HfSeS/MoSi2N4 vdW heterojunction
functional: r2SCAN+rVV10 with HSE06 band edges
remark: this method failed a lab check: barrier for holes
hole barrier from the lower sheet into the upper: 0.191 eV

Al2Pd2La (No. 129)
functional: PET-OMAD-S (machine-learned potential)
lowest optical phonon at the zone centre (negative if imaginary): 58.53 cm⁻¹